Calculated properties

We ran PBEsol on BeZn4SeTe4 (Imm2) (+1.5% biaxial strain in the (001) plane, other dimensions held) and found that its E_strain is 4.149 meV per atom and its avg. in-plane stress (+ = tension) is 1.683 GPa. We ran r²SCAN on Sr2ScTaO6 (P4/mmm, tetragonal) (uniaxial [001] strain of +1%) and found that its E_strain is 1.006 meV per atom and its tension-positive uniaxial stress is 2.688 GPa.